ZnGa2Se3S (P1, No. 1) was studied in r2SCAN meta-GGA (remark: signs depend on the cell's orientation), where its piezoelectric charge coefficient d21 equals -0.4 pC/N, its piezoelectric charge coefficient d22 equals 0.5 pC/N, its piezoelectric charge coefficient d23 equals -0.1 pC/N, its piezoelectric charge coefficient d24 equals 0.1 pC/N, its piezoelectric charge coefficient d25 equals -1.5 pC/N and its piezoelectric charge coefficient d26 equals -0.3 pC/N.

GaAlSeS (P3m1, No. 156) was studied in r2SCAN+rVV10 and r2SCAN (remark: signs depend on the cell's orientation), where its piezoelectric charge coefficient d15 equals -1.3 pC/N, its piezoelectric charge coefficient d22 equals 0.4 pC/N, its piezoelectric charge coefficient d31 equals 0.7 pC/N and its piezoelectric charge coefficient d33 equals -4.7 pC/N.

YBi2ScO6 (R3, No. 146) was studied in r2SCAN meta-GGA (remark: signs depend on the cell's orientation), where its piezoelectric charge coefficient d11 equals -20.7 pC/N, its piezoelectric charge coefficient d14 equals -33.5 pC/N, its piezoelectric charge coefficient d15 equals -153 pC/N, its piezoelectric charge coefficient d22 equals -66.8 pC/N, its piezoelectric charge coefficient d31 equals -13.2 pC/N and its piezoelectric charge coefficient d33 equals -19.5 pC/N.

Within r2SCAN+U and HSE06, hexagonal indium manganite (P63cm, No. 185) (remark: signs depend on the cell's orientation) is found to have a piezoelectric charge coefficient d15 of 1.4 pC/N, a piezoelectric charge coefficient d31 of 1.3 pC/N and a piezoelectric charge coefficient d33 of -2.8 pC/N.

Within r2SCAN meta-GGA, potassium lanthanum tetraphosphate (KLaP4O12) (P21, No. 4) (remark: signs depend on the cell's orientation) is found to have a piezoelectric charge coefficient d34 of 3.6 pC/N and a piezoelectric charge coefficient d36 of 1.4 pC/N.

Within r2SCAN meta-GGA, CaMg2WO6 (R3, No. 146) (remark: signs depend on the cell's orientation) is found to have a piezoelectric charge coefficient d11 of -3.3 pC/N, a piezoelectric charge coefficient d14 of 5.8 pC/N, a piezoelectric charge coefficient d15 of -7.2 pC/N, a piezoelectric charge coefficient d22 of -1.4 pC/N, a piezoelectric charge coefficient d31 of -0.2 pC/N and a piezoelectric charge coefficient d33 of 0.9 pC/N.

Ca2MgSbAs (Cmc21, No. 36) was studied in r2SCAN+rVV10 and r2SCAN (remark: signs depend on the cell's orientation), where its piezoelectric charge coefficient d15 equals 2.4 pC/N, its piezoelectric charge coefficient d24 equals -12.4 pC/N, its piezoelectric charge coefficient d31 equals 3.8 pC/N, its piezoelectric charge coefficient d32 equals -7.4 pC/N and its piezoelectric charge coefficient d33 equals 2.4 pC/N.

Sr2GeS4 (Ama2, No. 40) was studied in r2SCAN+rVV10 and r2SCAN (remark: signs depend on the cell's orientation), where its piezoelectric charge coefficient d15 equals -30.6 pC/N, its piezoelectric charge coefficient d24 equals 8.3 pC/N, its piezoelectric charge coefficient d31 equals -11.9 pC/N, its piezoelectric charge coefficient d32 equals 1.7 pC/N and its piezoelectric charge coefficient d33 equals 9.0 pC/N.

Ag2InGaTe2Se2 (C2, No. 5) was studied in r2SCAN+rVV10 and r2SCAN (remark: signs depend on the cell's orientation), where its piezoelectric charge coefficient d34 equals 12.4 pC/N and its piezoelectric charge coefficient d36 equals 0.2 pC/N.

Within r2SCAN meta-GGA, gallium(III) sulfide (Ga2S3) (Imm2, No. 44) (remark: signs depend on the cell's orientation) is found to have a piezoelectric charge coefficient d15 of 9.5 pC/N, a piezoelectric charge coefficient d24 of 9.1 pC/N, a piezoelectric charge coefficient d31 of 1.1 pC/N, a piezoelectric charge coefficient d32 of 1.0 pC/N and a piezoelectric charge coefficient d33 of -2.2 pC/N.

Ca2LaTaN4 (Pmn21, No. 31) was studied in r2SCAN meta-GGA (remark: signs depend on the cell's orientation), where its piezoelectric charge coefficient d15 equals -3.5 pC/N, its piezoelectric charge coefficient d24 equals -3.7 pC/N, its piezoelectric charge coefficient d31 equals -33.6 pC/N, its piezoelectric charge coefficient d32 equals -26.2 pC/N and its piezoelectric charge coefficient d33 equals 83.5 pC/N.

Li2ZnGeS4 (Pc) was studied in r2SCAN meta-GGA (remark: signs depend on the cell's orientation), where its piezoelectric charge coefficient d11 equals -4.2 pC/N, its piezoelectric charge coefficient d12 equals 1.2 pC/N, its piezoelectric charge coefficient d13 equals 3.9 pC/N, its piezoelectric charge coefficient d15 equals -0.6 pC/N, its piezoelectric charge coefficient d24 equals 0.6 pC/N and its piezoelectric charge coefficient d26 equals 7.6 pC/N.

Within r2SCAN+U and PBEsol+U, Co2Mn3O8 (Pmn21, No. 31) (remark: signs depend on the cell's orientation) is found to have a piezoelectric charge coefficient d15 of -1.7 pC/N, a piezoelectric charge coefficient d24 of -3.0 pC/N, a piezoelectric charge coefficient d31 of 0.4 pC/N, a piezoelectric charge coefficient d32 of -0.1 pC/N and a piezoelectric charge coefficient d33 of -1.6 pC/N.

Al7BN8 (Cm, No. 8) was studied in r2SCAN meta-GGA (remark: signs depend on the cell's orientation), where its piezoelectric charge coefficient d31 equals 0.1 pC/N, its piezoelectric charge coefficient d32 equals 1.4 pC/N, its piezoelectric charge coefficient d33 equals -1.3 pC/N and its piezoelectric charge coefficient d35 equals 0.5 pC/N.

Rb4CdV5O15Cl (P4, No. 75) was studied in r2SCAN meta-GGA (remark: signs depend on the cell's orientation), where its piezoelectric charge coefficient d14 equals -5.6 pC/N, its piezoelectric charge coefficient d15 equals -2.9 pC/N, its piezoelectric charge coefficient d31 equals 4.5 pC/N and its piezoelectric charge coefficient d33 equals -26.1 pC/N.

MgCdTe2 (Cm, No. 8) was studied in r2SCAN+rVV10 and r2SCAN (remark: signs depend on the cell's orientation), where its piezoelectric charge coefficient d31 equals -1.4 pC/N, its piezoelectric charge coefficient d32 equals 3.4 pC/N, its piezoelectric charge coefficient d33 equals -2.1 pC/N and its piezoelectric charge coefficient d35 equals 3.9 pC/N.